Computed values

| Compound | Space group | Theory | Calculated band gap Eg [eV] |
|---|---|---|---|
| Nb8V | C2/m | r²SCAN | 0.0 |
| ordered In1.5Al0.5S3 | R3 | HSE12s+SOC | 2.1 |